Calculated properties

r²SCAN+rVV10 run on Tl2ZnI4 (P2_1, #4) finished: bulk modulus K = 15 GPa
PET-MAD-S 1.6 (machine-learned potential) run on ScAg2Zn3 (P6/mmm, #191) finished: bulk modulus K = 87 GPa
DFT-r2SCAN run on Sc3VO (P4/mmm, #123) finished: bulk modulus K = 97 GPa
SevenNet-l3i5 (machine-learned potential) run on RbSr2O6I (R-3) finished: bulk modulus K = 52 GPa
DFT-PBEsol run on CuCd2GaTe4 (I-4, #82) finished: bulk modulus K = 48 GPa
DFT-r2SCAN run on AgCu3S2 (Ibam, #72) finished: bulk modulus K = 58 GPa
DFT-r2SCAN run on Cu2GaAlS4 (I-4) finished: bulk modulus K = 87 GPa
DFT-r2SCAN run on Rh2ZrAl (I4/mmm, #139) finished: bulk modulus K = 196 GPa